{"compound": "Sr2Nb2O7(010) on NbFeSb(100)", "method": "r2SCAN+rVV10 with HSE06 band edges", "valence-band offset (Sr2Nb2O7 minus NbFeSb) [eV]": -3.04, "conduction-band offset (Sr2Nb2O7 minus NbFeSb) [eV]": -0.25}
{"compound": "Xe(100) on hexagonal CdSe(10-10), lattice match 3", "method": "r2SCAN+rVV10 with HSE06 band edges", "valence-band offset (Xe minus CdSe) [eV]": -1.99, "conduction-band offset (Xe minus CdSe) [eV]": 3.52}